Calculated properties

tetragonal SiS2 (space group I-42d)
functional: r2SCAN
energy spacing of the two uppermost valence bands: 0.19 eV

BaRh2(SeO3)4 (space group P2/c)
functional: r2SCAN
energy spacing of the two uppermost valence bands: 0.00 eV

C2H4AgN5O5 (space group Cc)
functional: r2SCAN+rVV10
energy spacing of the two uppermost valence bands: 0.00 eV

Mg3CrH8 (space group P212121)
functional: r2SCAN
energy spacing of the two uppermost valence bands: 0.00 eV

CuPt-ordered InGaAs2
functional: r2SCAN+rVV10
energy spacing of the two uppermost valence bands: 0.00 eV

RbCeVO5 (space group C2/c)
functional: r2SCAN
energy spacing of the two uppermost valence bands: 0.30 eV

Sc(H2PO4)3 (space group R3c)
functional: r2SCAN
energy spacing of the two uppermost valence bands: 0.00 eV

P2S7 (space group P-1)
functional: r2SCAN+rVV10
energy spacing of the two uppermost valence bands: 0.05 eV

Y2ZnNiO6 (space group R-3)
functional: r2SCAN+U
energy spacing of the two uppermost valence bands: 0.17 eV

C24H36N2O4S2 (space group P-1)
functional: r2SCAN+rVV10
energy spacing of the two uppermost valence bands: 0.29 eV

KCd2Cl5 (space group Cmcm)
functional: r2SCAN+rVV10
energy spacing of the two uppermost valence bands: 0.29 eV

RbLiS (space group P4/nmm)
functional: r2SCAN
energy spacing of the two uppermost valence bands: 0.00 eV